Calculated properties

MgPb3SnS5 (space group R3m), uniaxial strain ε = -3.6% along [0001]
functional: LDA
volume per atom: 22.6 Å^3/atom

YSc3Sb4 (space group Cmmm)
functional: r²SCAN+rVV10
remark: metallic, and in good metals electrons carry most of the heat
Pugh's ratio B/G: 1.70
longitudinal wave velocity: 4.72 km/s
shear-wave speed c_s: 2.71 km/s
average sound velocity: 3.01 km/s
Θ_D: 302 K
minimum lattice thermal conductivity: 0.64 W/m·K

film of cubic germanium telluride (111) on aluminum niobate (001), fit 2
functional: r²SCAN+rVV10 with HSE06 band edges
band offset VBM(film) − VBM(substrate): 3.88 eV
band offset CBM(film) − CBM(substrate): -0.956 eV

titanium(IV) sulphate (Ti(SO4)2) (space group C2/m)
functional: r²SCAN+rVV10
main component V_zz of the EFG tensor at Ti: 5.72 ×10²¹ V/m²
EFG asymmetry parameter η at the Ti site: 0.75
Ti NQCC (absolute value): 34.2 MHz
position of the highest-frequency peak in the titanium NQR spectrum: 6.89 MHz
main component V_zz of the EFG tensor at S: -5.12 ×10²¹ V/m²
EFG asymmetry parameter η at the S site: 0.16

Mg2Au9Zn (space group P4/mmm)
functional: r²SCAN
main component V_zz of the EFG tensor at Mg: 0.02 ×10²¹ V/m²
main component V_zz of the EFG tensor at Zn: -0.15 ×10²¹ V/m²
EFG asymmetry parameter η at the Zn site: 0.00
Zn NQCC (absolute value): 0.448 MHz
position of the highest-frequency peak in the zinc NQR spectrum: 0.134 MHz

(01-18) ZnInAsTe surface (space group R3m), terminated by a half layer of InAs, with ZnTe beneath, from the bulk band edges
functional: HSE06
CBM depth below vacuum: 4.39 eV

Rb2LiPbCl5 (space group Cmc2_1)
functional: r²SCAN+rVV10
main component V_zz of the EFG tensor at Li: 0.112 ×10²¹ V/m²
EFG asymmetry parameter η at the Li site: 0.17
Li NQCC (absolute value): 0.108 MHz
position of the highest-frequency peak in the lithium NQR spectrum: 0.054 MHz
main component V_zz of the EFG tensor at Pb: -13.8 ×10²¹ V/m²
EFG asymmetry parameter η at the Pb site: 0.54

ordered ZnSe0.2S0.8 (space group P3m1), 300 K
functional: r²SCAN
median heat-carrier MFP: 330 nm
median group velocity v_g of the heat carriers: 2.4 km/s
median τ_ph (heat carriers): 100 ps

C6H6Cl2N4O2 (space group P-1)
functional: r²SCAN+rVV10
average Bader volume of C: 6.4 Å³
average Bader volume of H: 5.5 Å³
average Bader volume of O: 16.3 Å³
average Bader volume of N: 14.7 Å³
average Bader volume of Cl: 29.1 Å³

ordered Mg0.2Zn0.8Te (space group I-4m2)
functional: r²SCAN
ρ_calc: 5.188 g/cm³
average nearest-neighbor distance: 2.667 angstrom
unit-cell edge length a: 4.365 angstrom
lattice parameter c: 31.04 angstrom
average Te-site bond length (4 nearest neighbors): 2.679 angstrom

calcium disulphide (CaS2) (space group I4/mcm)
functional: r²SCAN
main component V_zz of the EFG tensor at Ca: 0.046 ×10²¹ V/m²
EFG asymmetry parameter η at the Ca site: 0.00
Ca NQCC (absolute value): 0.045 MHz
position of the highest-frequency peak in the calcium NQR spectrum: 0.010 MHz
main component V_zz of the EFG tensor at S: 26.1 ×10²¹ V/m²
EFG asymmetry parameter η at the S site: 0.02

Ba4Zn3Bi8 (space group P-4m2)
functional: r²SCAN+rVV10
reflectivity (450 nm): 45 %
reflectivity (550 nm): 34 %
reflectivity (633 nm): 32 %
reflectivity (650 nm): 32 %